Calculated properties

Crystal; Space group; Theory; Result
trigonal ScGaAlN3; #156; DFT-PBEsol; "cell volume 71.98 Å³; number of formula units Z 1; volume per atom 12.00 Å³"
tetragonal BaGeCl4; #129; rev-vdW-DF2; "volume of the unit cell (12 atoms) 320.6 Å³; volume per atom 26.72 Å³"
rhombohedral GeCl3; #148; r2SCAN+D3(BJ); "unit cell volume (hexagonal axes) 714.5 Å³; number of atoms in the cell 24"
CuMn4Ti3O12; P1; DFT (r2SCAN); "unit cell volume 208.0 Å³; number of formula units Z 1; volume per atom 10.40 Å³"
hexagonal NbCu2; #191; DFT (r2SCAN); cell volume (3 atoms) 40.63 Å³
cubic MgZn3S4; #221; DFT (LDA); "unit cell volume 126.2 Å³; number of formula units Z 1"
tetragonal Na2BaUOS4; #123; DFT (r2SCAN); "unit cell volume 212.3 Å³; number of atoms in the cell 9; volume per atom 23.59 Å³"
monoclinic ordered MnS0.5Te0.5; #6; DFT-PBEsol; "cell volume V 87.26 Å³; number of atoms in the cell 4; volume per atom 21.81 Å³"
orthorhombic SrCaAgTe3; #63; r2SCAN+rVV10; "cell volume 742.3 Å³; number of atoms in the cell 24"
cubic NaCaTlSi; #216; rev-vdW-DF2; cell volume V (Z = 4) 392.6 Å³
cubic Au; #229; DFT (LDA); unit cell volume (2 atoms) 33.45 Å³
tetragonal Pb2Sn2Se2TeS; #123; DFT-PBEsol; "conventional cell volume (8 atoms) 223.5 Å³; volume per atom 27.94 Å³"
WTiZrSnS8; P-1; GFN1-xTB (tight binding); "unit cell volume 238.6 Å³; number of atoms in the cell 12; volume per atom 19.88 Å³"
rhombohedral ordered AlP0.4As0.6; #160; SevenNet-l3i5+D3(BJ) (machine-learned potential); volume of the conventional unit cell (hexagonal axes, 30 atoms) 648.2 Å³
Ba4Mg3; I4/mmm; MACE-MPA-0 (machine-learned potential); unit cell volume (Z = 2) 617.3 Å³
CePtSb; F-43m; r2SCAN+rVV10; "unit cell volume (Z = 4) 304.7 Å³; volume per atom 25.39 Å³"
tetragonal FePd2Cu; #123; TM; "unit-cell volume (4 atoms) 52.98 Å³; volume per atom 13.24 Å³"
Li2CaSiS4; I-42m; r2SCAN+rVV10; "conventional cell volume 305.1 Å³; number of atoms in the cell 16; volume per atom 19.07 Å³"
orthorhombic PbCdSn2Te4; #47; DFT-PBEsol; "volume of the unit cell 244.6 Å³; number of atoms in the cell 8; volume per atom 30.57 Å³"
orthorhombic LiGaS2; #33; LAK; "conventional cell volume 326.7 Å³; number of atoms in the cell 16"
1T-PdSe2; -; sX-LDA; "volume of the conventional unit cell 55.41 Å³; number of atoms in the cell 3"
hexagonal ordered Ta0.5Nb1.5S3; #182; DFT (r2SCAN); unit cell volume (20 atoms) 366.8 Å³
monoclinic BaCu2TiSe4; #13; HSEsol; "cell volume (16 atoms) 415.5 Å³; volume per atom 25.97 Å³"
SnZnSe2; P-6m2; rev-vdW-DF2; "unit-cell volume 245.1 Å³; number of atoms in the cell 8"
hexagonal Mg6AlSn; #187; DFT-PBE; unit cell volume (Z = 1) 175.3 Å³
tetragonal GeSi2; #119; r2SCAN+rVV10; "cell volume V 249.4 Å³; number of formula units Z 4; volume per atom 20.78 Å³"
tetragonal SrRh2B2; #139; DFT-PBE; volume of the conventional unit cell (10 atoms) 162.3 Å³
hexagonal ordered ScSb0.5P0.5; #194; rSCAN; "unit cell volume 176.1 Å³; number of atoms in the cell 8"
rhombohedral ScGaO3; #161; DFT-PBEsol; "conventional cell volume (hexagonal axes) 321.1 Å³; number of formula units Z 6"
cubic BaSrHgSn; #216; DFT (r2SCAN); "volume of the unit cell 562.6 Å³; number of atoms in the cell 16"
SnGe7; P3m1; DFT-PBE; "unit cell volume 203.4 Å³; number of formula units Z 1"
orthorhombic CaB2S4; #66; DFT (r2SCAN); "cell volume V 504.1 Å³; number of formula units Z 4; volume per atom 18.00 Å³"